With r²SCAN, we obtain for K2UO2S2 (C2/m) a ⟨V_Bader⟩(K) of 20.8 Å³, a ⟨V_Bader⟩(U) of 16.5 Å³, a ⟨V_Bader⟩(O) of 16.7 Å³ and a ⟨V_Bader⟩(S) of 35.0 Å³.

Calculations on orthorhombic Ba₂CaF₆ (Immm, orthorhombic) with HSE06 yield a theoretical band gap Eg of 8.66 eV.